Calculated properties

HISS predicts that intermetallic ZrTiMoPd in No. 216 has a calculated band gap of 0.0 eV. r²SCANh predicts that ordered Sn0.2Si0.3Ge0.5 in No. 160 has a calculated band gap of 0.5 eV. HSE gives magnesium zinc cobalt oxide (Mg6ZnCoO8) in No. 123 a calculated band gap of 4.4 eV. HSE06+D3(BJ) predicts that Sc3AsS2Se4 in Cm (+0.75% uniaxial strain along [010]) has a calculated band gap of 1.4 eV. B1WC predicts that Ag2 Al1 Sb1 Se4 in No. 40 has a calculated band gap of 0.6 eV. GGA-PBEsol predicts that intermetallic PtCu4 in No. 87 has a calculated band gap of 0.0 eV. HSE gives As1 Cd3 I3 in No. 36 a calculated band gap of 2.0 eV. HSE predicts that lithium magnesium niobium oxide (Li3Mg2NbO6) in No. 70 has a calculated band gap of 5.3 eV. r²SCAN+rVV10 gives Pt1 S6 Sb1 V1 in No. 2 a calculated band gap of 0.6 eV. HSE gives intermetallic Ir3Ni(100) surface in No. 139 (3.7 Å film) a calculated band gap of 0.0 eV. DFT-LDA predicts that Nb1 S1 Se3 W1 in No. 156 (+1.6% biaxial strain in the (0001) plane, other dimensions held) has a calculated band gap of 0.0 eV. GGA-PBEsol gives niobium boride (NbB4) in No. 71 a calculated band gap of 0.0 eV.